DFT results

Compound	Symmetry	Case	Method	Result
NaSnAs	R3m	-	MACE-MPA-0 (machine-learned potential)	lowest ω_opt(Γ) (< 0 if imaginary) 88.62 cm⁻¹
Sr16Bi8AuSc7O48	No. 2	(001)-oriented surface	r2SCAN meta-GGA	γ_surf 1.09 J m⁻²
Ca3Rh2Zn9	No. 71	-	r2SCAN meta-GGA	shortest Zn–Zn bond length 2.52 angstrom; nearest-neighbour Rh–Zn distance 2.60 angstrom; nearest-neighbour Ca–Zn distance 2.98 angstrom; nearest-neighbour Ca–Rh distance 3.00 angstrom
Ba3SrCa2Te6	No. 12	(512)-oriented surface, top layer BaCaTe2 (out of Ba3SrCa2Te6), then Ba2Ca2Te4 (out of Ba3SrCa2Te6) and Ba3SrCa2Te6, from the bulk band edges	HSE06 hybrid DFT	surface electron affinity 2.55 eV
In3Ga2P2Sb3	C2	-	LMBJ	CBM effective mass 0.06 mₑ
TaV5Mo2	No. 139	-	r2SCAN meta-GGA	mean ε2 over 800–2500 nm (interband only, no Drude term) 36
Nb2Ni9Zn	No. 123	-	r2SCAN meta-GGA	ε2^inter(3 eV) 23; ε2^inter(5 eV) 7.9
Sr2InGeSe5	No. 36	-	r2SCAN+rVV10	strontium 4d density of states at the Fermi energy per eV per strontium atom 0.026; indium 5s density of states at the Fermi energy per eV per indium atom 0.13; indium 5p density of states at the Fermi energy per eV per indium atom 0.016; germanium 4s density of states at the Fermi energy per eV per germanium atom 0.090; germanium 4p density of states at the Fermi energy per eV per germanium atom 0.048; selenium 4p density of states at the Fermi energy per eV per selenium atom 0.052